At the r²SCAN level, AlB2-type manganese diboride shows a mean Bader charge (Mn) of 1.02 e and a mean Bader charge (B) of -0.51 e. According to r2SCAN+rVV10, Ag2BiAsTe4 in P2/m has a mean Bader charge (Ag) of 0.20 e, a mean Bader charge (Bi) of 0.75 e, a mean Bader charge (As) of 0.20 e and a mean Bader charge (Te) of -0.34 e. At the r²SCAN level, VAgAl in P4/nmm, No. 129 shows a mean Bader charge (V) of 0.09 e, a mean Bader charge (Ag) of -0.74 e and a mean Bader charge (Al) of 0.65 e. According to r²SCAN, BaLaAu in I4mm, No. 107 has a mean Bader charge (Ba) of 0.93 e, a mean Bader charge (La) of 0.84 e and a mean Bader charge (Au) of -1.77 e. According to r2SCAN+rVV10, Sr₂GeSe₂S₂ in P2₁/m, No. 11 has a mean Bader charge (Sr) of 1.56 e, a mean Bader charge (Ge) of 1.21 e, a mean Bader charge (Se) of -1.03 e and a mean Bader charge (S) of -1.13 e. At the r2SCAN+U level, PbGaNpCl6 in P-31c shows a mean Bader charge (Pb) of 1.34 e, a mean Bader charge (Ga) of 0.80 e, a mean Bader charge (Np) of 2.11 e and a mean Bader charge (Cl) of -0.71 e. According to r²SCAN, Bi₂O₂(SO₄) in C2/c, No. 15 has a mean Bader charge (Bi) of 2.05 e, a mean Bader charge (S) of 4.08 e and a mean Bader charge (O) of -1.36 e. According to r²SCAN, L21 Au₂MnIn has a mean Bader charge (Au) of -0.86 e, a mean Bader charge (Mn) of 0.97 e and a mean Bader charge (In) of 0.75 e.